delta-Ni2Al3 (P-3m1) was studied in r²SCAN, where its S11 + S12 at 0 K equals 3.20 1/TPa, its elastic compliance constant s13 at T = 0 K equals -0.75 1/TPa and its elastic compliance constant s33 at T = 0 K equals 3.65 1/TPa.
4H-SiC was studied in r²SCAN, where its S11 + S12 at 0 K equals 1.63 1/TPa, its elastic compliance constant s13 at T = 0 K equals -0.14 1/TPa and its elastic compliance constant s33 at T = 0 K equals 1.80 1/TPa.
Within r2SCAN+U, kagome-staircase Ni3V2O8 is found to have an elastic compliance constant s11 at T = 0 K of 5.80 1/TPa, an elastic compliance constant s22 at T = 0 K of 5.14 1/TPa, an elastic compliance constant s33 at T = 0 K of 5.52 1/TPa, an elastic compliance constant s12 at T = 0 K of -1.51 1/TPa, an elastic compliance constant s13 at T = 0 K of -1.64 1/TPa and an elastic compliance constant s23 at T = 0 K of -1.48 1/TPa.
Within r²SCAN, ordered TiGe0.5Si1.5 (Pmmn) is found to have an elastic compliance constant s11 at T = 0 K of 4.41 1/TPa, an elastic compliance constant s22 at T = 0 K of 3.89 1/TPa, an elastic compliance constant s33 at T = 0 K of 6.51 1/TPa, an elastic compliance constant s12 at T = 0 K of -1.14 1/TPa, an elastic compliance constant s13 at T = 0 K of -1.12 1/TPa and an elastic compliance constant s23 at T = 0 K of -1.01 1/TPa.
ZnInGaO4 (zinc indium gallium oxide) (R3m) was studied in r²SCAN, where its S11 + S12 at 0 K equals 3.55 1/TPa, its elastic compliance constant s13 at T = 0 K equals -1.70 1/TPa and its elastic compliance constant s33 at T = 0 K equals 5.37 1/TPa.
Ir6Sn5B2 (iridium tin boride) (P-62m) was studied in r²SCAN, where its S11 + S12 at 0 K equals 2.63 1/TPa, its elastic compliance constant s13 at T = 0 K equals -0.65 1/TPa and its elastic compliance constant s33 at T = 0 K equals 2.68 1/TPa.